Simulation summary

When orthorhombic SrAg5Se4 [Immm] is calculated with r2SCAN, the 4d orbital population per Ag atom (occupied states) is 9.8, the centroid of the occupied Ag 4d PDOS (EF = 0) is -3.73 eV, the 4p orbital population per Se atom (occupied states) is 5.0 and the centroid of the occupied Se 4p PDOS (EF = 0) is -2.73 eV. We ran r2SCAN on tetragonal Ca3YGa4 [P4/mmm] and found that its 4d orbital population per Y atom (occupied states) is 2.1, its centroid of the occupied Y 4d PDOS (EF = 0) is -2.24 eV, its 4s orbital population per Ga atom (occupied states) is 1.5, its centroid of the occupied Ga 4s PDOS (EF = 0) is -6.00 eV, its 4p orbital population per Ga atom (occupied states) is 2.6 and its centroid of the occupied Ga 4p PDOS (EF = 0) is -1.62 eV. When orthorhombic Y2Ir2Al [Immm] is calculated with r2SCAN, the 4d orbital population per Y atom (occupied states) is 2.0, the centroid of the occupied Y 4d PDOS (EF = 0) is -2.80 eV, the 5d orbital population per Ir atom (occupied states) is 8.2, the centroid of the occupied Ir 5d PDOS (EF = 0) is -2.83 eV, the 3p orbital population per Al atom (occupied states) is 2.2 and the centroid of the occupied Al 3p PDOS (EF = 0) is -3.42 eV. When orthorhombic WMo2Fe [Cmm2] is calculated with r2SCAN, the 5d orbital population per W atom (occupied states) is 5.0, the centroid of the occupied W 5d PDOS (EF = 0) is -3.05 eV, the 4d orbital population per Mo atom (occupied states) is 5.2, the centroid of the occupied Mo 4d PDOS (EF = 0) is -2.94 eV, the 3d orbital population per Fe atom (occupied states) is 6.6 and the centroid of the occupied Fe 3d PDOS (EF = 0) is -2.80 eV. When triclinic Zn3V4(PO4)6 [P-1] is calculated with r²SCAN+U, the 3d orbital population per Zn atom (occupied states) is 10, the normalized first moment of the occupied Zn 3d projected density of states about the VBM is -5.38 eV, the 3d orbital population per V atom (occupied states) is 3.1, the normalized first moment of the occupied V 3d projected density of states about the VBM is -2.16 eV, the 3p orbital population per P atom (occupied states) is 1.0 and the normalized first moment of the occupied P 3p projected density of states about the VBM is -6.66 eV. When HfTaGa [Ima2] is calculated with r2SCAN, the 4p orbital population per Ga atom (occupied states) is 2.5 and the centroid of the occupied Ga 4p PDOS (EF = 0) is -2.93 eV. We ran r2SCAN on orthorhombic Al4Sb2O9 [Pbam] and found that its 3p orbital population per Al atom (occupied states) is 0.7, its normalized first moment of the occupied Al 3p projected density of states about the VBM is -4.24 eV, its 5s orbital population per Sb atom (occupied states) is 1.5, its normalized first moment of the occupied Sb 5s projected density of states about the VBM is -5.91 eV, its 5p orbital population per Sb atom (occupied states) is 1.5 and its normalized first moment of the occupied Sb 5p projected density of states about the VBM is -3.67 eV. When rhombohedral Na3Tl3CaBr8 [R-3m] is calculated with r²SCAN+rVV10, the 6s orbital population per Tl atom (occupied states) is 1.9, the normalized first moment of the occupied Tl 6s projected density of states about the VBM is -3.59 eV, the 6p orbital population per Tl atom (occupied states) is 0.8, the 4p orbital population per Br atom (occupied states) is 5.6 and the normalized first moment of the occupied Br 4p projected density of states about the VBM is -1.77 eV. We ran r2SCAN on ScZr4S8 [R-3m] and found that its 3d orbital population per Sc atom (occupied states) is 1.8, its 4d orbital population per Zr atom (occupied states) is 2.8, its 3p orbital population per S atom (occupied states) is 4.6 and its centroid of the occupied S 3p PDOS (EF = 0) is -4.17 eV. We ran r²SCAN+U on CsTl2UBr6 [P21/c] and found that its 5p orbital population per Cs atom (occupied states) is 6.0, its normalized first moment of the occupied Cs 5p projected density of states about the VBM is -8.95 eV, its 6s orbital population per Tl atom (occupied states) is 2.0, its normalized first moment of the occupied Tl 6s projected density of states about the VBM is -5.30 eV, its 6p orbital population per Tl atom (occupied states) is 0.7 and its 6d orbital population per U atom (occupied states) is 1.7. When Cu6Zn6In [Immm] is calculated with r2SCAN, the 3d orbital population per Cu atom (occupied states) is 9.8, the centroid of the occupied Cu 3d PDOS (EF = 0) is -3.36 eV, the 3d orbital population per Zn atom (occupied states) is 10, the centroid of the occupied Zn 3d PDOS (EF = 0) is -7.73 eV, the 5s orbital population per In atom (occupied states) is 1.5 and the centroid of the occupied In 5s PDOS (EF = 0) is -5.75 eV. We ran r²SCAN+rVV10 on orthorhombic Ba2ZrSeS3 [Immm] and found that its 5p orbital population per Ba atom (occupied states) is 6.0, its normalized first moment of the occupied Ba 5p projected density of states about the VBM is -12.40 eV, its 4d orbital population per Zr atom (occupied states) is 2.7, its 4p orbital population per Se atom (occupied states) is 4.9, its normalized first moment of the occupied Se 4p projected density of states about the VBM is -2.26 eV and its 3p orbital population per S atom (occupied states) is 5.1. When monoclinic Ca2Ir2Ga3Sn [Cm] is calculated with r2SCAN, the 5d orbital population per Ir atom (occupied states) is 8.3, the centroid of the occupied Ir 5d PDOS (EF = 0) is -2.63 eV, the 4s orbital population per Ga atom (occupied states) is 1.3, the centroid of the occupied Ga 4s PDOS (EF = 0) is -6.51 eV, the 4p orbital population per Ga atom (occupied states) is 2.3 and the centroid of the occupied Ga 4p PDOS (EF = 0) is -3.08 eV. We ran r2SCAN on trigonal LiAgSnCl6 [P-31c] and found that its 4d orbital population per Ag atom (occupied states) is 9.9, its normalized first moment of the occupied Ag 4d projected density of states about the VBM is -1.46 eV, its 5s orbital population per Sn atom (occupied states) is 1.1, its normalized first moment of the occupied Sn 5s projected density of states about the VBM is -8.42 eV, its 5p orbital population per Sn atom (occupied states) is 1.7 and its 3p orbital population per Cl atom (occupied states) is 5.5. We ran r2SCAN on orthorhombic HfTaCo [Ima2] and found that its 5d orbital population per Hf atom (occupied states) is 3.1, its centroid of the occupied Hf 5d PDOS (EF = 0) is -2.05 eV, its 5d orbital population per Ta atom (occupied states) is 4.0, its centroid of the occupied Ta 5d PDOS (EF = 0) is -1.98 eV, its 3d orbital population per Co atom (occupied states) is 7.9 and its centroid of the occupied Co 3d PDOS (EF = 0) is -2.01 eV. When monoclinic C6H4BrNO2 [P21/c] is calculated with r²SCAN+rVV10, the 2p orbital population per N atom (occupied states) is 3.6, the normalized first moment of the occupied N 2p projected density of states about the VBM is -4.16 eV, the 4p orbital population per Br atom (occupied states) is 5.0 and the normalized first moment of the occupied Br 4p projected density of states about the VBM is -1.80 eV. We ran r2SCAN on tetragonal Mg3Au12Ga [P4/mmm] and found that its 5d orbital population per Au atom (occupied states) is 9.8, its centroid of the occupied Au 5d PDOS (EF = 0) is -4.83 eV, its 4s orbital population per Ga atom (occupied states) is 1.5, its centroid of the occupied Ga 4s PDOS (EF = 0) is -6.39 eV, its 4p orbital population per Ga atom (occupied states) is 2.5 and its centroid of the occupied Ga 4p PDOS (EF = 0) is -4.22 eV. We ran r2SCAN on Pt2GeSi [Pmc21] and found that its 5d orbital population per Pt atom (occupied states) is 8.9, its centroid of the occupied Pt 5d PDOS (EF = 0) is -4.75 eV, its 4s orbital population per Ge atom (occupied states) is 1.5, its centroid of the occupied Ge 4s PDOS (EF = 0) is -9.76 eV, its 4p orbital population per Ge atom (occupied states) is 2.7 and its centroid of the occupied Ge 4p PDOS (EF = 0) is -5.04 eV. We ran r2SCAN on monoclinic Sr2CePaO6 [P21/c] and found that its 5f orbital population per Pa atom (occupied states) is 1.5, its normalized first moment of the occupied Pa 5f projected density of states about the VBM is -4.80 eV, its 2p orbital population per O atom (occupied states) is 4.9 and its normalized first moment of the occupied O 2p projected density of states about the VBM is -4.99 eV. We ran r2SCAN on tetragonal La2MgPt3Zn4 [P-4m2] and found that its 3d orbital population per Zn atom (occupied states) is 10 and its centroid of the occupied Zn 3d PDOS (EF = 0) is -7.44 eV. We ran r²SCAN+rVV10 on orthorhombic In4IBr3 [Cmmm] and found that its 5s orbital population per In atom (occupied states) is 1.9, its normalized first moment of the occupied In 5s projected density of states about the VBM is -3.38 eV, its 5p orbital population per In atom (occupied states) is 0.9, its 5p orbital population per I atom (occupied states) is 5.2, its normalized first moment of the occupied I 5p projected density of states about the VBM is -3.05 eV and its 4p orbital population per Br atom (occupied states) is 5.3. We ran r2SCAN on K2NaHgF6 [P21/c] and found that its 3p orbital population per K atom (occupied states) is 6.0, its normalized first moment of the occupied K 3p projected density of states about the VBM is -10.56 eV, its 5d orbital population per Hg atom (occupied states) is 9.5, its normalized first moment of the occupied Hg 5d projected density of states about the VBM is -5.14 eV, its 2p orbital population per F atom (occupied states) is 5.7 and its normalized first moment of the occupied F 2p projected density of states about the VBM is -2.17 eV. We ran r2SCAN on orthorhombic La2PdCuGe4 [Amm2] and found that its 3d orbital population per Cu atom (occupied states) is 9.7, its centroid of the occupied Cu 3d PDOS (EF = 0) is -3.59 eV, its 4s orbital population per Ge atom (occupied states) is 1.4, its centroid of the occupied Ge 4s PDOS (EF = 0) is -8.71 eV, its 4p orbital population per Ge atom (occupied states) is 2.8 and its centroid of the occupied Ge 4p PDOS (EF = 0) is -3.03 eV. When triclinic Pd5Cu5Ag2 [P-1] is calculated with r2SCAN, the 4d orbital population per Pd atom (occupied states) is 9.5, the centroid of the occupied Pd 4d PDOS (EF = 0) is -2.50 eV, the 3d orbital population per Cu atom (occupied states) is 9.8, the centroid of the occupied Cu 3d PDOS (EF = 0) is -2.26 eV, the 4d orbital population per Ag atom (occupied states) is 9.8 and the centroid of the occupied Ag 4d PDOS (EF = 0) is -4.75 eV.